{"compound": "YTaRu2", "space_group": "P4/mmm", "system": "99Ru Mössbauer spectrum", "method": "r²SCAN", "ruthenium isomer shift referenced to metallic ruthenium [mm/s]": -0.07, "signed quadrupole coupling constant (QCC) of Ru [mm/s]": 0.24, "Ru-site Vzz [×10²¹ V/m²]": 3.10, "EFG asymmetry (Ru)": 0.00}
{"compound": "Ca12Ag6Ga", "space_group": "Im-3, No. 204", "method": "r²SCAN", "Ga-site Vzz [×10²¹ V/m²]": 0.00}
{"compound": "ScUS4", "space_group": "C2/m", "method": "r2SCAN+rVV10", "size of the spin moment per uranium atom with spin-orbit interaction included [μ_B]": 1.07}
{"compound": "V2IBr5", "space_group": "P1, No. 1", "method": "r2SCAN+U+rVV10 shifted to the HSE06 gap", "computed excess of the optical onset over the energy gap [eV]": 0.04, "α_dir(589 nm) [per μm]": 0.00, "ideal solar cell efficiency for a 0.5 μm thick absorber with direct absorption only [%]": 16.4}
{"compound": "CaCl2-type platinum dioxide", "system": "Pt self-interstitial, in equilibrium with the phases into which the crystal would decompose", "method": "r2SCAN with HSE06 band edges", "remark": "further charges may be stable", "defect formation energy with EF halfway between the VBM and CBM [eV]": 5.00}
{"compound": "BaY4Si5O17", "space_group": "P21/m, No. 11", "method": "r2SCAN shifted to the HSE06 gap", "threshold energy for direct absorption of 1 per micrometer [eV]": 7.23, "computed excess of the optical onset over the energy gap [eV]": 0.58, "threshold energy for direct absorption of 10 per micrometer [eV]": 7.74, "α_dir(589 nm) [per μm]": 0.00, "ideal solar cell efficiency for a 0.5 μm thick absorber with direct absorption only [%]": 0.0}
{"compound": "AgIn5S8", "space_group": "P-42m, No. 111", "method": "r2SCAN+rVV10", "specific heat capacity at constant volume cV (T = 298 K) [J g⁻¹ K⁻¹]": 0.340}
{"compound": "VBO4", "space_group": "I-4", "method": "r²SCAN", "electron polaron coupling constant α": 3.50, "Fröhlich coupling constant α for holes": 3.16, "mean LO phonon frequency ωLO [meV]": 128}
{"compound": "Sn2IF3", "space_group": "Cmcm, No. 63", "system": "electrons", "method": "HSE06 with spin–orbit coupling", "S (900 K, doping 1e+18 cm⁻³) [uV/K]": -719, "S (900 K, doping 1e+19 cm⁻³) [uV/K]": -521, "S (900 K, doping 1e+20 cm⁻³) [uV/K]": -326, "S (900 K, doping 1e+21 cm⁻³) [uV/K]": -147}
{"compound": "LaPd2F11", "space_group": "I4/mcm", "method": "r²SCAN", "B0 [GPa]": 77}
{"compound": "fresnoite-type Na2VO(P2O7)", "method": "r2SCAN+U", "Na-site Vzz [×10²¹ V/m²]": -0.78, "EFG asymmetry (Na)": 0.49, "unsigned quadrupole coupling constant (QCC) of Na [MHz]": 1.97, "highest-frequency Na NQR line [MHz]": 1.02, "V-site Vzz [×10²¹ V/m²]": 9.19, "EFG asymmetry (V)": 0.00}
{"compound": "germanium nitride (Ge3N4)", "space_group": "I-43d, No. 220", "method": "r²SCAN", "mass per unit volume [g/cc]": 5.77, "decomposition energy (negative if stable) [meV per atom]": 58, "atomisation energy per atom [eV atom⁻¹]": 4.50, "experiment": "Ge3N4 (phase not stated): density 5.24 g/cm³ (298 K)"}